Computed values

Calculations on Y3Al [Pm-3m] with r2SCAN yield a lowest ω$_{opt}$(Γ) (< 0 if imaginary) of 115.3 cm-1, a coefficient of linear expansion at 300 K averaged over the three principal axes of 13.23 ppm/K, a Grüneisen constant γ at 300 K of 1.337, a molar heat capacity at constant pressure and 300 K of 101.08 J/(mol K) and an entropy at 298.15 K of 162.64 J/(mol K).

With r2SCAN, we obtain for CaYNi4Si4 [P4/mmm] a distance to the convex hull of 2 meV/atom, a cohesive energy of 5.11 eV per atom, a Fermi-level density of states of 0.53 per eV per atom, a bare Sommerfeld coefficient of 12.5 mJ/(mol K²) and a crystal density of 5.29 g/cc.

With PBEsol+DMFT, we obtain for Sc$_4$TiC$_4$ [I4/m] a Sommerfeld coefficient of 16.245 mJ/(mol K²).

With r2SCAN, we obtain for AuHg$_2$InTe$_4$ [I$\bar{4}$2m] a lowest ω$_{opt}$(Γ) (< 0 if imaginary) of 17.34 cm-1, a coefficient of linear expansion at 300 K averaged over the three principal axes of 6.904 ppm/K, a Grüneisen constant γ at 300 K of 0.772, a molar heat capacity at constant pressure and 300 K of 196.56 J/(mol K) and an entropy at 298.15 K of 418.00 J/(mol K).

Calculations on Ta3B2 [P4/mbm] with PBEsol, harmonic yield a ratio of upper to lower edge frequency of the lowest phonon band gap (PBEsol, 1 if no gap) of 2.11, a PBEsol zero-point energy of 59.1 meV/atom and a harmonic lattice entropy at 298 K from PBEsol phonons of 109.0 J/(mol K).

With PBEsol+DMFT, we obtain for Co5Ag3 [Pmm2] (on the lattice of Co5Pd3) a Sommerfeld coefficient of 189.44 mJ/(mol K²).

Calculations on Ca$_3$Cu$_2$O$_5$ [Immm] with PBEsol+DMFT (remark: doubtful: the run may have ended in a false, metastable or unconverged electronic or spin state) yield a Sommerfeld coefficient of 31.32 mJ/(mol K²).

Calculations on Cu$_2$CdSnTe$_4$ [I$\bar{4}$2m] with r2SCAN+rVV10 yield a constant-volume heat capacity at 50 K of 93.6 J/(mol K), a constant-volume heat capacity at 100 K of 155.2 J/(mol K), a constant-volume heat capacity at 200 K of 186.4 J/(mol K), a constant-volume heat capacity at 298 K of 193.6 J/(mol K), a constant-volume heat capacity at 600 K of 198.4 J/(mol K) and a constant-volume heat capacity at 1000 K of 199.2 J/(mol K).

With r2SCAN, we obtain for Sc$_4$Ti$_2$Sn$_3$C$_3$ [C2/c] a distance to the convex hull of 29 meV/atom, a cohesive energy of 5.64 eV per atom, a Fermi-level density of states of 0.33 per eV per atom, a bare Sommerfeld coefficient of 9.2 mJ/(mol K²), a crystal density of 5.45 g/cc and a ΔH$_f$ (incl. SOC) of -0.797 eV per atom.

Calculations on Nb$_2$PtAu [P4/mmm] with PBEsol+DMFT yield a Sommerfeld coefficient of 6.860 mJ/(mol K²).

With r2SCAN, we obtain for Y$_2$Co [Pnma] a distance to the convex hull of 118 meV/atom, a cohesive energy of 4.28 eV per atom, a Fermi-level density of states of 1.07 per eV per atom, a bare Sommerfeld coefficient of 7.56 mJ/(mol K²) and a crystal density of 5.60 g/cc.

With r2SCAN, we obtain for Pu2TcH6 [Fm-3m] a distance to the convex hull of 20 meV/atom, a cohesive energy of 3.48 eV per atom, a Fermi-level density of states of 1.06 per eV per atom, a bare Sommerfeld coefficient of 22.50 mJ/(mol K²), a crystal density of 10.07 g/cc and a ΔH$_f$ (incl. SOC) of -0.490 eV per atom.

With r2SCAN, we obtain for Ra$_3$GaO$_5$ [I4/mcm] a distance to the convex hull of 47 meV/atom, a cohesive energy of 4.78 eV per atom, a Fermi-level density of states of 0.61 per eV per atom, a bare Sommerfeld coefficient of 12.87 mJ/(mol K²), a crystal density of 8.22 g/cc and a ΔH$_f$ (incl. SOC) of -2.401 eV per atom.

With r2SCAN, we obtain for Gd$_2$Sc$_2$Ge$_2$O [I4/mmm] a distance to the convex hull of 0.0 meV/atom, a cohesive energy of 5.47 eV per atom, a Fermi-level density of states of 0.27 per eV per atom, a bare Sommerfeld coefficient of 4.55 mJ/(mol K²) and a crystal density of 6.66 g/cc.

With r2SCAN+U, we obtain for Mn$_3$WO$_6$ [R$\bar{3}$] a vibrational entropy S$_{vib}$ at T = 50 K of 15 J/(mol K), a vibrational entropy S$_{vib}$ at T = 100 K of 57 J/(mol K), a vibrational entropy S$_{vib}$ at T = 200 K of 146 J/(mol K), a vibrational entropy S$_{vib}$ at T = 298 K of 219 J/(mol K), a vibrational entropy S$_{vib}$ at T = 600 K of 373 J/(mol K) and a vibrational entropy S$_{vib}$ at T = 1000 K of 495 J/(mol K).

Calculations on SnGeS$_3$ [P2$_1$/m] with r2SCAN+rVV10, harmonic yield an edge wavenumber ratio ν$_{high}$/ν$_{low}$ for the first gap in the r2SCAN lattice vibration spectrum (1 in the absence of a gap) of 1.09, a zero-point energy (r2SCAN) of 37.5 meV/atom and a r2SCAN phonon entropy S$_{ph}$(298 K) of 161.5 J/(mol K).